Formula & Space group & Method & Result & measured \\
\hline
orthorhombic HfZr₂RhAu₂Al₃ & Amm2, orthorhombic & DFT (r2SCAN) & modulus of elasticity in shear 72.9 GPa; modulus of elasticity in tension 189 GPa; Poisson's ratio 0.29; density 9.65 g cm⁻³; bulk modulus 153 GPa; universal anisotropy index A^U 0.41 & - \\
Cu3Au-type MnZn₃ & - & DFT (r2SCAN) & modulus of elasticity in shear 60 GPa; modulus of elasticity in tension 149 GPa & - \\
Mn2CoGa & P4/mmm & DFT (r2SCAN) & modulus of elasticity in shear 68 GPa; modulus of elasticity in tension 170 GPa & - \\
CaPt6Ga4 & P-6m2 & DFT (r2SCAN) & modulus of elasticity in shear 51.6 GPa; modulus of elasticity in tension 141 GPa; Poisson's ratio 0.36; density 13.7 g cm⁻³; bulk modulus 171 GPa; universal anisotropy index A^U 0.06 & - \\
tetragonal Ti₂VIn & P4/mmm, tetragonal & DFT (PBEsol) & modulus of elasticity in shear 57 GPa; modulus of elasticity in tension 149 GPa & - \\
hexagonal SnNbTe₂ & P6̄m2, hexagonal & r2SCAN+rVV10 & modulus of elasticity in shear 19.0 GPa; modulus of elasticity in tension 50.9 GPa; Poisson's ratio 0.34; density 6.88 g cm⁻³; bulk modulus 52.0 GPa; universal anisotropy index A^U 7.0 & - \\
hexagonal NaGaGe & P6₃/mmc, hexagonal & DFT (r2SCAN) & modulus of elasticity in shear 25.3 GPa; modulus of elasticity in tension 61.7 GPa; Poisson's ratio 0.22; density 3.91 g cm⁻³; bulk modulus 27.8 GPa; universal anisotropy index A^U 4.7 & - \\
antiperovskite La₃InO & Pm3̄m, cubic & r2SCAN+rVV10 & modulus of elasticity in shear 41.5 GPa; modulus of elasticity in tension 105 GPa; Poisson's ratio 0.26; density 7.01 g cm⁻³; bulk modulus 72.8 GPa; universal anisotropy index A^U 0.03 & - \\
CuRuO4 & Pnc2 & DFT (r2SCAN) & modulus of elasticity in shear 83 GPa; modulus of elasticity in tension 216 GPa & - \\
beta-GaBr₂ & - & r2SCAN+rVV10 & modulus of elasticity in shear 4.4 GPa; modulus of elasticity in tension 11.9 GPa; Poisson's ratio 0.35; density 4.12 g cm⁻³; bulk modulus 13.1 GPa; universal anisotropy index A^U 2.2 & GaBr2 (phase not stated): density 3.46 g/cm³ \\
orthorhombic YMo₂B₆ & Immm, orthorhombic & DFT (r2SCAN) & modulus of elasticity in shear 171 GPa; modulus of elasticity in tension 415 GPa; Poisson's ratio 0.22; density 6.17 g cm⁻³; bulk modulus 242 GPa; universal anisotropy index A^U 0.18 & - \\
orthorhombic Rh₄CuAl₃ & Pmmm, orthorhombic & DFT (r2SCAN) & modulus of elasticity in shear 102 GPa; modulus of elasticity in tension 264 GPa; Poisson's ratio 0.29; density 8.85 g cm⁻³; bulk modulus 214 GPa; universal anisotropy index A^U 0.39 & - \\
hexagonal La₂Ni₂GeAs & P6̄m2, hexagonal & DFT (r2SCAN) & modulus of elasticity in shear 39.4 GPa; modulus of elasticity in tension 104 GPa; Poisson's ratio 0.32; density 7.18 g cm⁻³; bulk modulus 97.1 GPa; universal anisotropy index A^U 0.15 & - \\
tetragonal Cu₁₄ZnIn & P4/mmm, tetragonal & DFT (r2SCAN) & modulus of elasticity in shear 49 GPa; modulus of elasticity in tension 133 GPa & - \\
triclinic MgMoO₄ & P1̄, triclinic & r2SCAN+U & modulus of elasticity in shear 33 GPa; modulus of elasticity in tension 86 GPa & - \\
Zr5NbFe4 & P4/mmm & DFT (r2SCAN) & modulus of elasticity in shear 48.4 GPa; modulus of elasticity in tension 128 GPa; Poisson's ratio 0.32; density 7.50 g cm⁻³; bulk modulus 121 GPa; universal anisotropy index A^U 0.49 & - \\
monoclinic La₄IrSeS₂ & P2/m, monoclinic & r2SCAN+rVV10 & modulus of elasticity in shear 35.1 GPa; modulus of elasticity in tension 91.0 GPa; Poisson's ratio 0.29; density 6.93 g cm⁻³; bulk modulus 72.5 GPa; universal anisotropy index A^U 0.75 & - \\
orthorhombic Hg₂ZnS₃ & Imm2, orthorhombic & r2SCAN+rVV10 & modulus of elasticity in shear 19 GPa; modulus of elasticity in tension 51 GPa & - \\
rhombohedral Sc₄P₃ & R3̄m, rhombohedral & DFT (r2SCAN) & modulus of elasticity in shear 50 GPa; modulus of elasticity in tension 122 GPa & - \\
TiFeCoGa & F-43m & DFT (r2SCAN) & modulus of elasticity in shear 137 GPa; modulus of elasticity in tension 339 GPa; Poisson's ratio 0.24; density 8.09 g cm⁻³; bulk modulus 214 GPa; universal anisotropy index A^U 0.04 & - \\
orthorhombic MnCoB & Pmma, orthorhombic & DFT (r2SCAN) & modulus of elasticity in shear 158 GPa; modulus of elasticity in tension 388 GPa; Poisson's ratio 0.23; density 7.45 g cm⁻³; bulk modulus 235 GPa; universal anisotropy index A^U 0.25 & - \\
tetragonal Ba₂Mn₃Sb₂O₂ & I4/mmm, tetragonal & DFT (r2SCAN) & modulus of elasticity in shear 36.7 GPa; modulus of elasticity in tension 89.9 GPa; Poisson's ratio 0.23; density 6.02 g cm⁻³; bulk modulus 53.4 GPa; universal anisotropy index A^U 0.40 & - \\
trigonal Li₂GeF₆ & P321, trigonal & DFT (r2SCAN) & modulus of elasticity in shear 28.3 GPa; modulus of elasticity in tension 71.5 GPa; Poisson's ratio 0.26; density 3.60 g cm⁻³; bulk modulus 49.3 GPa; universal anisotropy index A^U 0.13 & - \\
tetragonal Ca₂Mn₂As₂N & I4/mmm, tetragonal & DFT (r2SCAN) & modulus of elasticity in shear 47.0 GPa; modulus of elasticity in tension 117 GPa; Poisson's ratio 0.24; density 4.61 g cm⁻³; bulk modulus 74.2 GPa; universal anisotropy index A^U 0.84 & - \\